compound & space group & functional & density of states at the Fermi energy [per eV per atom] \\
\hline
Ba$_{3}$Cu$_{17}$AgP$_{6}$ & C2/m, monoclinic & r2SCAN meta-GGA & 0.24 \\
NbRhPtCu & I-4m2 & r2SCAN meta-GGA & 0.41 \\
Ti$_{3}$Ga$_{2}$Al$_{3}$ & Pmmm, orthorhombic & r2SCAN meta-GGA & 0.45 \\
La$_{6}$Co$_{2}$Ga & Immm, orthorhombic & r2SCAN meta-GGA & 0.91 \\
Ni8PtP2 & Cm & r2SCAN meta-GGA & 0.78 \\
TaCoIrPt & Pmmm, orthorhombic & r2SCAN meta-GGA & 0.30 \\
Ho$_{5}$Ru$_{19}$P$_{12}$ & P$\bar{6}$2m, hexagonal & r2SCAN meta-GGA & 0.41 \\
FeZn$_{5}$ & Cm, monoclinic & r2SCAN meta-GGA & 0.37 \\
LaMgIr & Pnma & r2SCAN meta-GGA & 0.49 \\
LaNiRhIn & Pmma, orthorhombic & r2SCAN meta-GGA & 0.67 \\
TaNi$_{2}$Pt & I$\bar{4}$m2, tetragonal & r2SCAN meta-GGA & 0.41 \\
CuAu4Zn2Ge & R-3m & r2SCAN meta-GGA & 0.26 \\
Y3Fe7Ga2 & R-3m & r2SCAN meta-GGA & 0.59 \\
SrAgIn$_{2}$ & R$\bar{3}$m, rhombohedral & r2SCAN meta-GGA & 0.39 \\
La$_{2}$Ag$_{4}$InAl$_{3}$ & P$\bar{4}$m2, tetragonal & r2SCAN meta-GGA & 0.62 \\
CsV$_{2}$I$_{8}$ & P$\bar{1}$, triclinic & r2SCAN+U+rVV10 & 0.58 \\